compound & symmetry & system & theory & remark & result & expt. \\
\hline
IrNb5Ta6 & Immm, orthorhombic & - & DFT (r2SCAN) & - & states at the Fermi level 0.93 per eV per atom & - \\
Ti3KSi3As3 & Fmmm, orthorhombic & - & DFT (r2SCAN) & - & density 4.06 g/cm³; energy above competing phases 105 meV/atom; cohesive energy 4.38 eV/atom; states at Fermi level 0.45 per eV per atom & - \\
Sn4Pt3RhCa2 & P-4m2, tetragonal & neutral Ca vacancy defect, pure-element reservoirs, 30-atom supercell & DFT (PBEsol) & - & defect formation energy 3.24 eV & - \\
IrSr2O5 & P21/c, monoclinic & double counting: following, kelvin: 600 & r2SCAN+DMFT at 600 K & - & magnetic ions' share of the states at the poorer edge of the gap by DMFT, taken as 0 if there is no gap or a wide band sets it 0.00 % & - \\
Re2FeO8 & C2/m, monoclinic & - & r2SCAN+U+rVV10 & - & volume 14.4 Å³ per atom & - \\
MoNiP8 & P-31c & - & r2SCAN+SOC & The undoped crystal's own electrons and holes change the coefficient by 10 μV/K or more up to 10²¹ per cm³ at 300 K, up to 10²¹ at 600 K and up to 10²¹ at 900 K, and the second set's often at heavier doping and lower temperature too. Those values hang on the overlap, and on giving electrons and holes the same relaxation time. r2SCAN can close a real gap. HSE06 gives these bands no gap & undoped conductivity over relaxation time (300 K) 38 ×10¹⁸ per Ω m s; undoped conductivity over relaxation time (600 K) 48 ×10¹⁸ per Ω m s; undoped conductivity over relaxation time (900 K) 59 ×10¹⁸ per Ω m s & - \\
MgSr3Ge2O8 & C2/c, monoclinic & - & DFT (r2SCAN) & - & electrons per atom (filled shells, Ge 4s) 0.5; band centre from the valence band top (filled shells, Ge 4s) -6.25 eV; electrons per atom (filled shells, Ge 4p) 1.0; band centre from the valence band top (filled shells, Ge 4p) -3.31 eV; electrons per atom (filled shells, O 2p) 5.2; band centre from the valence band top (filled shells, O 2p) -1.60 eV & - \\
Mo3B2(100) [P4/mbm] deposited on CaO(100) [Fm-3m] & - & - & r2SCAN+rVV10 & this method failed a lab check: work of separation & work of separation 1.42 J/m² & - \\
MgHfGe3O9 & R-3 & - & DD-r2SCANH with spin-orbit coupling & - & theoretical band gap 7.37 eV & - \\
HfIr3(110) [Pm-3m] deposited on KSmS2(10-14) [R-3m] & - & - & r2SCAN+rVV10 & - & shortest distance across 2.28 Å; interface dipole 1.27 eV & - \\
Gd6MoO12 & R-3 & - & DFT (r2SCAN) & - & rms displacement at 298 K (Gd, c) 0.067 Å; rms displacement at 298 K (Gd, perpendicular to c) 0.070 Å; rms displacement at 298 K (Mo, c) 0.062 Å; rms displacement at 298 K (Mo, perpendicular to c) 0.059 Å; rms displacement at 298 K (O, c) 0.080 Å; rms displacement at 298 K (O, perpendicular to c) 0.084 Å & - \\
Rb2Te2 & Pbam, orthorhombic & - & r2SCAN+rVV10 & - & mean electron mass 1.20 electron masses & - \\
Ir2AgB2 & I4/mmm & - & DFT (r2SCAN) & - & states at Fermi level with spin-orbit coupling 0.25 per eV per atom & - \\
MgGe2O5 & P-1, triclinic & 600 K & DFT (r2SCAN) & - & lattice thermal conductivity 4.4 W/(m K); isotopically pure lattice thermal conductivity 4.4 W/(m K); lattice thermal conductivity in 100 nm grains 3.6 W/(m K); lattice thermal diffusivity 1.2 mm²/s; isochoric heat capacity 3.69 MJ/(m³ K); heat capacity weighted anharmonic linewidth percent of frequency 3.5 & - \\
PdLi & P-6m2, hexagonal & - & DFT (r2SCAN) & - & energy of formation -0.41 eV per atom & - \\
CH3O3PSn & P21/c, monoclinic & - & r2SCAN+SOC & - & valence spin splitting 0.00 meV; valence spin splitting coefficient α 0.00 eV Å; conduction spin splitting 0.00 meV; conduction spin splitting coefficient α 0.00 eV Å & - \\
Fe2Mg & P63/mmc, hexagonal & - & DFT (r2SCAN) & - & volume 14.5 Å³ per atom & - \\
Se2O5 & P21/c & - & GW (G0W0 from r2SCAN) & - & theoretical least direct gap 5.75 eV; quasiparticle weight at valence top 0.76; quasiparticle weight at conduction bottom 0.80; theoretical band gap with spin-orbit coupling 5.74 eV; theoretical least direct gap with spin-orbit coupling 5.74 eV & - \\
GaTe & R-3m & - & r2SCAN+rVV10 & - & bulk over shear modulus 1.51; longitudinal sound speed 3.03 km/s; transverse sound speed 1.80 km/s; mean sound speed 1.99 km/s; Debye temperature 190 K; minimum lattice thermal conductivity 0.38 W/(m K) & GaTe (monoclinic, C2/m): Debye temperature 158 K \\
Zr2AgK3Se6 & C2/m, monoclinic & - & hybrid DFT (HSE06) & - & theoretical band gap 1.97 eV & - \\
InPt2Zr2Sb & I-42d, tetragonal & - & DFT (r2SCAN) & - & volume 21.7 Å³ per atom & - \\
Rh3RuO6 & R3 & - & DFT (r2SCAN) & - & theoretical band gap 0.68 eV & - \\
MnBeRbS3 & Cmcm, orthorhombic & - & r2SCAN+SOC & - & magnetic anisotropy constant 0.28 MJ/m³; magnetic anisotropy energy 0.22 meV per magnetic atom & - \\
NH4SbCl6 & C2/c & - & r2SCAN+rVV10 & - & electron density of states mass 2.2 m_e; effective density of conduction states at 300 K 8.3e+19 per cm³; distance to the next conduction band 0.05 eV; hole mass 6.7 m_e; hole density of states mass 9.3 m_e; effective density of valence states at 300 K 7.2e+20 per cm³ & - \\